At the DFT-r2SCAN level, TiSr7N6 (Pbcn, No. 60) shows an energy of formation of -0.98 eV per atom.